DFT results

| crystal | symmetry | case | method | remark | result |
|---|---|---|---|---|---|
| CuCaAs₂O₇ | P2₁/c, No. 14 | - | DFT (r2SCAN) | - | elastic constant C44 38.8 GPa; elastic constant C55 45.2 GPa; elastic constant C66 48.5 GPa; elastic constant C15 -19.7 GPa; elastic constant C25 -10.8 GPa; elastic constant C35 10.9 GPa |
| Sr₃P₃O₁₀Cl | Pnma, No. 62 | - | DFT (r2SCAN) | - | computed Eg^dir 6.10 eV |
| Y₂CoPt₄Ga₃ intermetallic | P4̄m2, No. 115 | - | DFT (r2SCAN) | - | maximum ρλ over the transport axes 53.7 ×10⁻¹⁶ Ω m² |
| magnesium cadmium oxide (MgCdO₂) | R3m, No. 160 | O vacancy, position 3a, x/a = 0, y/b = 0, z/c = 0.89 | hybrid DFT (HSE06) | further charges may be stable | (+2/+1) charge transition level above the VBM 0.79 eV; (+2/+1) charge transition level below the CBM 1.38 eV; (+1/0) charge transition level above the VBM 0.95 eV; (+1/0) charge transition level below the CBM 1.22 eV |